Computed values

| formula | symmetry | method | 3d-projected local density of states at the Fermi level per eV per calcium atom | 4d-projected local density of states at the Fermi level per eV per yttrium atom |
|---|---|---|---|---|
| CaY2Mg2 | Cmcm | r²SCAN | 0.55 | 1.25 |